AlB3P2As2 (space group P3m1) was studied in PET-OMat-S (machine-learned potential), where its volume of the unit cell (Z = 1) equals 117.1 Å³ and its volume per atom equals 14.64 Å³.
Ba2As6O11 (space group P1) was studied in DFT-r2SCAN, where its volume of the unit cell (19 atoms) equals 321.3 Å³.
Within DFT-r2SCAN, β-TiFeH (space group Pmma) is found to have a volume of the unit cell (6 atoms) of 58.56 Å³.
Mg₃HgZn₂S₆ (space group Cm) was studied in DFT-PBEsol, where its volume of the unit cell (Z = 2) equals 524.4 Å³ and its volume per atom equals 21.85 Å³.
Within DFT-PBEsol, scandium disilicide (ScSi₂) (space group Cmcm) is found to have a volume of the unit cell (12 atoms) of 194.4 Å³.
Within DFT-r2SCAN, CsHS2O7 (space group P-1) is found to have a volume of the unit cell (22 atoms) of 353.5 Å³ and a volume per atom of 16.07 Å³.
GdScF₆ (space group Fm-3m) was studied in DFT-r2SCAN, where its volume of the unit cell equals 609.3 Å³ and its number of atoms in the cell equals 32.
Heusler LuCu2In (space group Fm-3m) was studied in PBE+D3(BJ), where its volume of the unit cell (16 atoms) equals 270.2 Å³.
Pt₂GaS₃ (space group Cm) was studied in DFT-r2SCAN, where its volume of the unit cell (Z = 4) equals 462.3 Å³.
C₆Ge₃Si₅ (space group R3m) was studied in DFT-PBEsol, where its volume of the unit cell (hexagonal axes) equals 527.2 Å³, its number of formula units Z equals 3 and its volume per atom equals 12.55 Å³.
Within DFT-r2SCAN, La₄ScAg₃ (space group Pmmm) is found to have a volume of the unit cell (8 atoms) of 227.6 Å³.
Within r2SCAN+rVV10, La₄PtAsTe₂ (space group P2/m) is found to have a volume of the unit cell of 250.3 Å³, a number of formula units Z of 1 and a volume per atom of 31.29 Å³.
IrPtSi₂ (space group P2₁/m) was studied in MACE-MPA-0 (machine-learned potential), where its volume of the unit cell (Z = 2) equals 119.0 Å³.
BiScTaO₆ (space group P4₂nm) was studied in DFT-r2SCAN, where its volume of the unit cell equals 232.6 Å³ and its number of atoms in the cell equals 18.
Within revPBE, gamma-CsPbI3 (space group Pnma) is found to have a volume of the unit cell (20 atoms) of 1073 Å³.
NbNi₄Ga (space group P-1) was studied in BEEF-vdW, where its volume of the unit cell equals 76.17 Å³, its number of formula units Z equals 1 and its volume per atom equals 12.70 Å³.